First-principles data

We ran r²SCAN on InF$_3$ (space group No. 167) and found that its rms atomic displacement of indium per Cartesian direction at 0 K is 0.037 Å and its rms atomic displacement of fluorine per Cartesian direction at 0 K is 0.068 Å.